AlTaO4 (aluminum tantalate) (space group I4_1md) by r2SCAN → mean on site force constant (Al) 262 N/m, mean on site force constant (Ta) 517 N/m, mean on site force constant (O) 261 N/m
Ca4Sb2Te (space group I-42d) by r2SCAN+rVV10 → mean on site force constant (Ca) 62 N/m, mean on site force constant (Sb) 85 N/m, mean on site force constant (Te) 65 N/m
BaAg2VSeS3 (space group P1) by r2SCAN → mean on site force constant (Ag) 55 N/m, mean on site force constant (Ba) 51 N/m, mean on site force constant (V) 253 N/m, mean on site force constant (Se) 99 N/m, mean on site force constant (S) 107 N/m
RbAuBr3 (space group C2/m) by r2SCAN+rVV10 → mean on site force constant (Rb) 16 N/m, mean on site force constant (Au) 164 N/m, mean on site force constant (Br) 67 N/m
CoHfF6 (space group R-3) by r2SCAN+U → mean on site force constant (Co) 208 N/m, mean on site force constant (Hf) 495 N/m, mean on site force constant (F) 130 N/m
LiZnPO4·H2O (space group Pna21) by r2SCAN → mean on site force constant (Li) 84 N/m, mean on site force constant (Zn) 196 N/m, mean on site force constant (H) 281 N/m, mean on site force constant (P) 1020 N/m, mean on site force constant (O) 395 N/m
LaRh2B2C (space group I4/mmm) by r2SCAN → mean on site force constant (La) 109 N/m, mean on site force constant (Rh) 199 N/m, mean on site force constant (B) 205 N/m, mean on site force constant (C) 321 N/m
GdWO4Br (gadolinium bromotungstate) (space group P-1) by r2SCAN → mean on site force constant (Gd) 176 N/m, mean on site force constant (W) 1037 N/m, mean on site force constant (O) 273 N/m, mean on site force constant (Br) 57 N/m
HgCdSeS (space group R3m) by r2SCAN+rVV10 → mean on site force constant (Hg) 74 N/m, mean on site force constant (Cd) 86 N/m, mean on site force constant (Se) 118 N/m, mean on site force constant (S) 116 N/m
Y2SiO4(CO3) (space group P-1) by r2SCAN → mean on site force constant (Y) 226 N/m, mean on site force constant (Si) 734 N/m, mean on site force constant (C) 896 N/m, mean on site force constant (O) 336 N/m
L21 Fe2VSi by r2SCAN → mean on site force constant (Fe) 190 N/m, mean on site force constant (V) 210 N/m, mean on site force constant (Si) 185 N/m
CuGaBrCl3 (space group P1) by r2SCAN+rVV10 → mean on site force constant (Cu) 49 N/m, mean on site force constant (Ga) 216 N/m, mean on site force constant (Br) 94 N/m, mean on site force constant (Cl) 97 N/m
CaPdIn (space group Pnma) by r2SCAN → mean on site force constant (Ca) 58 N/m, mean on site force constant (Pd) 69 N/m, mean on site force constant (In) 89 N/m
Ti2Bi (space group I4/mmm) by r2SCAN → mean on site force constant (Ti) 104 N/m, mean on site force constant (Bi) 114 N/m
beta-silver iodide by r2SCAN+rVV10 → mean on site force constant (Ag) 41 N/m, mean on site force constant (I) 68 N/m
Zr6FeGa2 (space group P-62m) by r2SCAN → mean on site force constant (Zr) 110 N/m, mean on site force constant (Fe) 98 N/m, mean on site force constant (Ga) 99 N/m
SrLa2Se4 (space group I-42d) by r2SCAN+rVV10 → mean on site force constant (Sr) 78 N/m, mean on site force constant (La) 102 N/m, mean on site force constant (Se) 85 N/m
CoMn2Ti2S8 (space group C2/m) by r2SCAN → mean on site force constant (Co) 78 N/m, mean on site force constant (Mn) 142 N/m, mean on site force constant (Ti) 115 N/m, mean on site force constant (S) 121 N/m
RhTe6I3 (space group R-3c) by r2SCAN+rVV10 → mean on site force constant (Rh) 210 N/m, mean on site force constant (Te) 108 N/m, mean on site force constant (I) 43 N/m
La2W2O9 (space group P-1) by r2SCAN → mean on site force constant (La) 159 N/m, mean on site force constant (W) 808 N/m, mean on site force constant (O) 238 N/m
spinel Y2MgSe4 by r2SCAN+rVV10 → mean on site force constant (Y) 129 N/m, mean on site force constant (Mg) 79 N/m, mean on site force constant (Se) 100 N/m
CoMnAlO4 (space group P4_122) by r2SCAN+U → mean on site force constant (Co) 195 N/m, mean on site force constant (Mn) 335 N/m, mean on site force constant (Al) 303 N/m, mean on site force constant (O) 234 N/m
Y2Mo3O12 (space group Pba2) by r2SCAN → mean on site force constant (Y) 206 N/m, mean on site force constant (Mo) 991 N/m, mean on site force constant (O) 261 N/m
C14H14CoN2O8 (space group P-1) by r2SCAN+rVV10 → mean on site force constant (N) 804 N/m, mean on site force constant (H) 234 N/m, mean on site force constant (Co) 193 N/m, mean on site force constant (C) 808 N/m, mean on site force constant (O) 411 N/m